Simulation summary

AgBePO4 (I-4) by DFT-r2SCAN → ΔE_hull 32 meV/atom, cohesive energy 5.21 eV per atom, mass density 4.24 g cm⁻³
TlAcSe2 (R-3m) by r²SCAN+rVV10 → ΔE_hull 30 meV/atom, cohesive energy 4.54 eV per atom, mass density 7.24 g cm⁻³, ΔE_f with SOC -1.600 eV per atom
orthorhombic F8MgNa2Rh (Cmmm, orthorhombic) by DFT-r2SCAN → ΔE_hull 72 meV/atom, cohesive energy 4.03 eV per atom, mass density 3.45 g cm⁻³
EuB5O7F3 (Cmc21) by DFT-r2SCAN → ΔE_hull 0.0 meV/atom, cohesive energy 6.40 eV per atom, mass density 3.55 g cm⁻³
triclinic Bi4MgO28P8 (P1, triclinic) by DFT-r2SCAN → ΔE_hull 70 meV/atom, cohesive energy 4.97 eV per atom, mass density 4.39 g cm⁻³, ΔE_f with SOC -2.055 eV per atom
C11H13ON4Cl (P1) by r²SCAN+rVV10 → ΔE_hull 285 meV/atom, cohesive energy 4.70 eV per atom, mass density 1.52 g cm⁻³
triclinic BaN4O4Si4Sr (P1, triclinic) by DFT-r2SCAN → ΔE_hull 2 meV/atom, cohesive energy 6.08 eV per atom, mass density 4.05 g cm⁻³
Rb2TcBr5F (I4mm) by r²SCAN+rVV10 → ΔE_hull 39 meV/atom, cohesive energy 3.38 eV per atom, mass density 4.21 g cm⁻³
orthorhombic BrGeI3 (Pmn2_1, orthorhombic) by r²SCAN+rVV10 → ΔE_hull 19 meV/atom, cohesive energy 2.35 eV per atom, mass density 4.28 g cm⁻³, ΔE_f with SOC -0.368 eV per atom
monoclinic Cl6K3U (P2_1/c, monoclinic) by r²SCAN+U → ΔE_hull 25 meV/atom, mass density 2.90 g cm⁻³
FrSbCl6 (C2/c) by r²SCAN+rVV10 → ΔE_hull 0.0 meV/atom, mass density 3.89 g cm⁻³, ΔE_f with SOC -1.373 eV per atom
monoclinic K2PaS6Sc2 (C2/m, monoclinic) by r²SCAN+rVV10 → ΔE_hull 19 meV/atom, cohesive energy 5.24 eV per atom, mass density 3.44 g cm⁻³, ΔE_f with SOC -2.005 eV per atom